NaMg2AlTe4 (I-42m), 1.5 GPa by r2SCAN (remark: doubtful: it relaxed to a cell whose proportions differ from the given one's by over 8%; without LO-TO splitting) → ω_max(Γ) 325 1/cm
AsNS2F6 (C2/m), 0.5 GPa by PET-OMat-S+D3(BJ) (machine-learned potential) (remark: without LO-TO splitting) → ω_max(Γ) 1509 1/cm
Rb2TiCl6 (P-3m1), fixed Cs2TiCl6 cell by r2SCAN (remark: without LO-TO splitting) → ω_max(Γ) 315 1/cm
CoBa2I6 (C2/m) by r2SCAN+rVV10 (remark: without LO-TO splitting) → ω_max(Γ) 224 1/cm